2H-SnS2 (P-3m1), +1% biaxial strain in the (0001) plane, other dimensions held
functional: PBE0@PBE
computed bandgap energy: 2.67 eV
measured: unstrained SnS2 (hexagonal, P-3m1): band gap = 2.3 eV

TlCaI3 (R3c)
functional: HSEsol
computed bandgap energy: 4.37 eV

bismuth(I) chloride (C2/m)
functional: HSE
computed bandgap energy: 1.01 eV

SrCd2Cl6 (P-31m)
functional: HSE
computed bandgap energy: 5.31 eV

BiAs3Te6 (Cm)
functional: HSE
computed bandgap energy: 0.83 eV

B1 cadmium(II) sulfide
functional: HSE
computed bandgap energy: 1.24 eV
measured: CdS (phase not stated): band gap = 2.42 eV (direct, bulk)

Re4S3Se2Te3 (Cm)
functional: PBE+D3(BJ)
computed bandgap energy: 0.00 eV

CuRh3 (Pm-3m)
functional: GGA-PBEsol
computed bandgap energy: 0.00 eV

zinc-blende ZnS (F-43m), (001)-plane biaxial strain: +1.2%
functional: HSE06@PBE
computed bandgap energy: 3.31 eV
measured: unstrained ZnS (sphalerite, F-43m): band gap = 3.54 eV (298 K)

Lu2In2Zr3O12 (P1)
functional: r²SCAN
computed bandgap energy: 3.87 eV

HfNiGe (F-43m), using the HfNiSn cell parameters
functional: HSE
computed bandgap energy: 0.59 eV

Na3BP2 (P2_1/c)
functional: HSE
computed bandgap energy: 2.66 eV